Q: What does r2SCAN with HSE06 band edges give for Ni on Cd's site in Ag2CdSiSe2S2 (C2)?
A: The (0/-) thermodynamic transition level above the valence band edge is 1.23 eV and the (0/-) thermodynamic transition level below the conduction band edge is 0.48 eV.

Task: estimate the r2SCAN with HSE06 band edges result for a Br-on-O antisite (Br_O) in NdBi₂O₄Br (No. 123) (remark: further charges may be stable; 4f levels left out).
Answer: (+/0) thermodynamic transition level above the valence band edge 2.13 eV and (+/0) thermodynamic transition level below the conduction band edge 0.01 eV